Simulation summary

Task: estimate the r2SCAN result for SrBiTeO6 (P-31c).
Answer: Pugh's ductility index (B/G) 2.30, longitudinal sound velocity 4.64 km/s, transverse wave speed cT 2.43 km/s, mean sound velocity vm 2.72 km/s, TD 324 K and minimum phonon thermal conductivity 0.85 W/(m K)

Task: estimate the r²SCAN+rVV10 result for Y3GeTe2 (Immm) (remark: metallic, and in good metals electrons carry most of the heat).
Answer: Pugh's ductility index (B/G) 1.59, longitudinal sound velocity 4.58 km/s, transverse wave speed cT 2.68 km/s, mean sound velocity vm 2.97 km/s, TD 292 K and minimum phonon thermal conductivity 0.60 W/(m K)

Q: What does r²SCAN+rVV10 give for Rb4La3BiSe8 (R-3m)?
A: The Pugh's ductility index (B/G) is 1.75, the longitudinal sound velocity is 3.60 km/s, the transverse wave speed cT is 2.05 km/s, the mean sound velocity vm is 2.28 km/s, the TD is 211 K and the minimum phonon thermal conductivity is 0.42 W/(m K).

Task: estimate the r²SCAN+U result for ZnFeO3 (P-1).
Answer: Pugh's ductility index (B/G) 3.07, longitudinal sound velocity 6.58 km/s, transverse wave speed cT 3.13 km/s, mean sound velocity vm 3.52 km/s, TD 486 K and minimum phonon thermal conductivity 1.5 W/(m K)

Q: What does r²SCAN+U give for BaMn(SO4)2 (R-3)?
A: The Pugh's ductility index (B/G) is 1.81, the longitudinal sound velocity is 4.97 km/s, the transverse wave speed cT is 2.80 km/s, the mean sound velocity vm is 3.12 km/s, the TD is 393 K and the minimum phonon thermal conductivity is 1.1 W/(m K).

Task: estimate the r2SCAN result for Ta3AsS3 (P63/m) (remark: metallic, and in good metals electrons carry most of the heat).
Answer: Pugh's ductility index (B/G) 1.84, longitudinal sound velocity 4.61 km/s, transverse wave speed cT 2.59 km/s, mean sound velocity vm 2.88 km/s, TD 316 K and minimum phonon thermal conductivity 0.74 W/(m K)

Q: What does r2SCAN give for Sc3RhGa3Si2 (P-62m) (remark: metallic, and in good metals electrons carry most of the heat)?
A: The Pugh's ductility index (B/G) is 1.51, the longitudinal sound velocity is 6.32 km/s, the transverse wave speed cT is 3.75 km/s, the mean sound velocity vm is 4.15 km/s, the TD is 483 K and the minimum phonon thermal conductivity is 1.2 W/(m K).

Task: estimate the r2SCAN result for V2Ru5As (Pbam) (remark: metallic, and in good metals electrons carry most of the heat).
Answer: Pugh's ductility index (B/G) 2.27, longitudinal sound velocity 6.43 km/s, transverse wave speed cT 3.39 km/s, mean sound velocity vm 3.79 km/s, TD 474 K and minimum phonon thermal conductivity 1.3 W/(m K)

Task: estimate the r²SCAN+rVV10 result for Rb2SnI6 (Fm-3m).
Answer: Pugh's ductility index (B/G) 2.08, longitudinal sound velocity 2.28 km/s, transverse wave speed cT 1.24 km/s, mean sound velocity vm 1.38 km/s, TD 118 K and minimum phonon thermal conductivity 0.22 W/(m K)

Q: What does r²SCAN+U+rVV10 give for GaCrF3 (P-1)?
A: The Pugh's ductility index (B/G) is 1.38, the longitudinal sound velocity is 2.61 km/s, the transverse wave speed cT is 1.58 km/s, the mean sound velocity vm is 1.75 km/s, the TD is 212 K and the minimum phonon thermal conductivity is 0.53 W/(m K).

Q: What does r2SCAN give for NdMoReO8 (P21/c)?
A: The Pugh's ductility index (B/G) is 1.48, the longitudinal sound velocity is 3.18 km/s, the transverse wave speed cT is 1.89 km/s, the mean sound velocity vm is 2.10 km/s, the TD is 243 K and the minimum phonon thermal conductivity is 0.59 W/(m K).

Q: What does r2SCAN give for Co3RhAl4 (P4/mmm) (remark: metallic, and in good metals electrons carry most of the heat)?
A: The Pugh's ductility index (B/G) is 1.51, the longitudinal sound velocity is 7.29 km/s, the transverse wave speed cT is 4.32 km/s, the mean sound velocity vm is 4.78 km/s, the TD is 625 K and the minimum phonon thermal conductivity is 1.7 W/(m K).

Q: What does r2SCAN give for ScZrBi (I4/mmm) (remark: metallic, and in good metals electrons carry most of the heat)?
A: The Pugh's ductility index (B/G) is 2.27, the longitudinal sound velocity is 4.01 km/s, the transverse wave speed cT is 2.11 km/s, the mean sound velocity vm is 2.36 km/s, the TD is 243 K and the minimum phonon thermal conductivity is 0.55 W/(m K).

Task: estimate the r2SCAN result for La2CoAgGa (P2_1/m) (remark: metallic, and in good metals electrons carry most of the heat).
Answer: Pugh's ductility index (B/G) 2.60, longitudinal sound velocity 2.90 km/s, transverse wave speed cT 1.46 km/s, mean sound velocity vm 1.64 km/s, TD 168 K and minimum phonon thermal conductivity 0.38 W/(m K)

Q: What does r2SCAN give for CoIrP (F-43m) (remark: metallic, and in good metals electrons carry most of the heat)?
A: The Pugh's ductility index (B/G) is 2.63, the longitudinal sound velocity is 5.77 km/s, the transverse wave speed cT is 2.90 km/s, the mean sound velocity vm is 3.25 km/s, the TD is 414 K and the minimum phonon thermal conductivity is 1.2 W/(m K).

Q: What does r²SCAN+rVV10 give for AuSbSe (Cm) (remark: metallic, and in good metals electrons carry most of the heat)?
A: The Pugh's ductility index (B/G) is 1.92, the longitudinal sound velocity is 2.71 km/s, the transverse wave speed cT is 1.50 km/s, the mean sound velocity vm is 1.68 km/s, the TD is 172 K and the minimum phonon thermal conductivity is 0.38 W/(m K).

Task: estimate the r2SCAN result for Fe2Rh3Pt3 (Pmmm) (remark: metallic, and in good metals electrons carry most of the heat).
Answer: Pugh's ductility index (B/G) 2.06, longitudinal sound velocity 5.26 km/s, transverse wave speed cT 2.86 km/s, mean sound velocity vm 3.19 km/s, TD 393 K and minimum phonon thermal conductivity 1.0 W/(m K)

Task: estimate the r2SCAN result for La2Zn3Ga5 (P-4m2) (remark: metallic, and in good metals electrons carry most of the heat).
Answer: Pugh's ductility index (B/G) 1.85, longitudinal sound velocity 4.38 km/s, transverse wave speed cT 2.45 km/s, mean sound velocity vm 2.73 km/s, TD 301 K and minimum phonon thermal conductivity 0.71 W/(m K)

Q: What does r²SCAN+rVV10 give for La2RhTe (R-3m) (remark: metallic, and in good metals electrons carry most of the heat)?
A: The Pugh's ductility index (B/G) is 2.41, the longitudinal sound velocity is 3.79 km/s, the transverse wave speed cT is 1.96 km/s, the mean sound velocity vm is 2.20 km/s, the TD is 211 K and the minimum phonon thermal conductivity is 0.45 W/(m K).

Task: estimate the r2SCAN result for NdOs2Si2 (I4/mmm) (remark: metallic, and in good metals electrons carry most of the heat).
Answer: Pugh's ductility index (B/G) 1.66, longitudinal sound velocity 5.05 km/s, transverse wave speed cT 2.91 km/s, mean sound velocity vm 3.24 km/s, TD 372 K and minimum phonon thermal conductivity 0.90 W/(m K)

Task: estimate the r2SCAN result for AlTaO4 (I41/a).
Answer: Pugh's ductility index (B/G) 3.06, longitudinal sound velocity 6.86 km/s, transverse wave speed cT 3.27 km/s, mean sound velocity vm 3.68 km/s, TD 516 K and minimum phonon thermal conductivity 1.7 W/(m K)

Q: What does r²SCAN+rVV10 give for La6SiP2Te3 (C2/m) (remark: metallic, and in good metals electrons carry most of the heat)?
A: The Pugh's ductility index (B/G) is 1.77, the longitudinal sound velocity is 4.44 km/s, the transverse wave speed cT is 2.52 km/s, the mean sound velocity vm is 2.80 km/s, the TD is 265 K and the minimum phonon thermal conductivity is 0.53 W/(m K).

Q: What does r2SCAN give for FeIr2 (Cmcm) (remark: metallic, and in good metals electrons carry most of the heat)?
A: The Pugh's ductility index (B/G) is 2.26, the longitudinal sound velocity is 4.99 km/s, the transverse wave speed cT is 2.63 km/s, the mean sound velocity vm is 2.95 km/s, the TD is 368 K and the minimum phonon thermal conductivity is 1.0 W/(m K).

Task: estimate the r²SCAN+U result for ScUO4 (P2_1/c).
Answer: Pugh's ductility index (B/G) 2.31, longitudinal sound velocity 6.04 km/s, transverse wave speed cT 3.16 km/s, mean sound velocity vm 3.54 km/s, TD 441 K and minimum phonon thermal conductivity 1.2 W/(m K)

Task: estimate the r2SCAN result for Y3FeGa3Ge2 (P-62m) (remark: metallic, and in good metals electrons carry most of the heat).
Answer: Pugh's ductility index (B/G) 1.43, longitudinal sound velocity 5.09 km/s, transverse wave speed cT 3.06 km/s, mean sound velocity vm 3.39 km/s, TD 375 K and minimum phonon thermal conductivity 0.86 W/(m K)

Q: What does r2SCAN give for Sc6NiPt5 (Cmmm) (remark: metallic, and in good metals electrons carry most of the heat)?
A: The Pugh's ductility index (B/G) is 3.21, the longitudinal sound velocity is 4.41 km/s, the transverse wave speed cT is 2.07 km/s, the mean sound velocity vm is 2.33 km/s, the TD is 267 K and the minimum phonon thermal conductivity is 0.71 W/(m K).

Q: What does r2SCAN give for SrNiZr2N4 (Cmcm) (remark: metallic, and in good metals electrons carry most of the heat)?
A: The Pugh's ductility index (B/G) is 1.71, the longitudinal sound velocity is 7.09 km/s, the transverse wave speed cT is 4.06 km/s, the mean sound velocity vm is 4.52 km/s, the TD is 572 K and the minimum phonon thermal conductivity is 1.5 W/(m K).

Task: estimate the r²SCAN+rVV10 result for C6H8BrNO (P21/c).
Answer: Pugh's ductility index (B/G) 4.98, longitudinal sound velocity 3.47 km/s, transverse wave speed cT 1.38 km/s, mean sound velocity vm 1.56 km/s, TD 212 K and minimum phonon thermal conductivity 0.72 W/(m K)

Q: What does r²SCAN+rVV10 give for AlSiTe (R-3m)?
A: The Pugh's ductility index (B/G) is 1.52, the longitudinal sound velocity is 4.15 km/s, the transverse wave speed cT is 2.46 km/s, the mean sound velocity vm is 2.72 km/s, the TD is 270 K and the minimum phonon thermal conductivity is 0.56 W/(m K).

Task: estimate the r2SCAN result for Zr6Ru7Al16 (Fm-3m) (remark: metallic, and in good metals electrons carry most of the heat).
Answer: Pugh's ductility index (B/G) 2.05, longitudinal sound velocity 6.57 km/s, transverse wave speed cT 3.57 km/s, mean sound velocity vm 3.98 km/s, TD 470 K and minimum phonon thermal conductivity 1.2 W/(m K)

Task: estimate the r2SCAN result for Zr8Ni3Ag (P4/mmm) (remark: metallic, and in good metals electrons carry most of the heat).
Answer: Pugh's ductility index (B/G) 2.52, longitudinal sound velocity 4.99 km/s, transverse wave speed cT 2.54 km/s, mean sound velocity vm 2.85 km/s, TD 317 K and minimum phonon thermal conductivity 0.78 W/(m K)

Task: estimate the r2SCAN result for TiCu2Zn3 (P4/mmm) (remark: metallic, and in good metals electrons carry most of the heat).
Answer: Pugh's ductility index (B/G) 2.21, longitudinal sound velocity 5.16 km/s, transverse wave speed cT 2.74 km/s, mean sound velocity vm 3.06 km/s, TD 384 K and minimum phonon thermal conductivity 1.0 W/(m K)